Computed values

1. Li₆BeO₄ (Pmmn, No. 59): r2SCAN, quasi-harmonic to first order, at constant pressure, with the electrons' part, if any Cp(300 K) from r2SCAN 187 J/(mol K)
2. VTe₄ (P4/mcc, No. 124): r2SCAN+rVV10, quasi-harmonic to first order, at constant pressure, with the electrons' part, if any Cp(300 K) from r2SCAN 122.0 J/(mol K)
3. La₄CoNi (Pmc2₁, No. 26): r2SCAN, quasi-harmonic to first order, at constant pressure, with the electrons' part, if any Cp(300 K) from r2SCAN 151.2 J/(mol K)
4. B8 barium oxide (BaO): r2SCAN, quasi-harmonic to first order, at constant pressure, with the electrons' part, if any Cp(300 K) from r2SCAN 47.8 J/(mol K); vs experiment: BaO (rock salt, Fm-3m): heat capacity = 47.28 J/(mol K) (298 K)
5. sinoite (disilicon dinitride oxide) (Si2ON2): r2SCAN, quasi-harmonic to first order, at constant pressure, with the electrons' part, if any Cp(300 K) from r2SCAN 68.0 J/(mol K)
6. Sr₄Re₆O₁₉ (P3̄m1, No. 164): r2SCAN, quasi-harmonic to first order, at constant pressure, with the electrons' part, if any Cp(300 K) from r2SCAN 577 J/(mol K)
7. CaGa₄As₄ (P3̄m1, No. 164): r2SCAN, quasi-harmonic to first order, at constant pressure, with the electrons' part, if any Cp(300 K) from r2SCAN 213.3 J/(mol K)
8. InSCl (P2₁/c, No. 14): r2SCAN+rVV10, quasi-harmonic to first order, at constant pressure, with the electrons' part, if any Cp(300 K) from r2SCAN 70.5 J/(mol K)
9. Ti₃Co₂Cd (Fd3̄m, No. 227): r2SCAN, quasi-harmonic to first order, at constant pressure, with the electrons' part, if any Cp(300 K) from r2SCAN 144.0 J/(mol K)
10. Bi2Mg4O9 (P-3c1): r2SCAN, quasi-harmonic to first order, at constant pressure, with the electrons' part, if any Cp(300 K) from r2SCAN 291 J/(mol K)
11. PbGa₂O₄ (Ama2, No. 40): r2SCAN, quasi-harmonic to first order, at constant pressure, with the electrons' part, if any Cp(300 K) from r2SCAN 136.5 J/(mol K)
12. VCoAs (Pnma, No. 62): r2SCAN, quasi-harmonic to first order, at constant pressure, with the electrons' part, if any Cp(300 K) from r2SCAN 69.3 J/(mol K)
13. Ga₂SiS₂ (P3̄m1, No. 164): r2SCAN+D4, quasi-harmonic to first order, at constant pressure, with the electrons' part, if any Cp(300 K) from r2SCAN 109.5 J/(mol K)
14. Na3As-type lithium phosphide (Li3P): r2SCAN+rVV10, quasi-harmonic to first order, at constant pressure, with the electrons' part, if any Cp(300 K) from r2SCAN 84.8 J/(mol K)
15. Al₂W₃N₆ (P6₃/mcm, No. 193): r2SCAN, quasi-harmonic to first order, at constant pressure, with the electrons' part, if any Cp(300 K) from r2SCAN 184 J/(mol K)
16. M-type gadolinium tantalate (GdTaO4) (C2/c, No. 15): r2SCAN, quasi-harmonic to first order, at constant pressure, with the electrons' part, if any Cp(300 K) from r2SCAN 116.4 J/(mol K)